We ran DFT-HSE06 on Ge2SiC [R-3m, #166] (under an applied pressure of 2 GPa) and found that its calculated band gap is 0.0 eV.
When alpha-Hg [R-3m] is calculated with DFT-HSE06, the calculated band gap is 0.0 eV. In experiments on it, the band gap is 0 eV (solid, a metal, no gap).
When GeSc2S4 [Fmmm, #69] is calculated with MS2, the calculated band gap is 0.0 eV.
When Zr5Sc2O13 [R3, #146] is calculated with DFT-HSE06, the calculated band gap is 5.5 eV.
When a disordered solid solution of Ga0.25Fe1.75O3 [R-3c, #167] is calculated with DFT-HSE06, the calculated band gap is 3.4 eV.
We ran DFT-HSE06 on MnCa3N3 [P6_3/m, #176] and found that its calculated band gap is 1.3 eV.
When Cs3MoSe3 [C2/m] is calculated with DFT-HSE06, the calculated band gap is 1.6 eV.
When manganese carbonate (MnCO3) [P2/c, #13] is calculated with DFT-HSE06, the calculated band gap is 5.3 eV.
When PuAcTe2 [R-3m, #166] is calculated with DFT-HSE06, the calculated band gap is 0.0 eV.
When PuRbF4 [Pnma, #62] is calculated with DFT-HSE06, the calculated band gap is 3.7 eV.
We ran DFT-r2SCAN on CuFe [Cmme, #67] and found that its calculated band gap is 0.0 eV.
When Al4BSb5 [Imm2, #44] is calculated with vdW-DF-cx, the calculated band gap is 0.5 eV.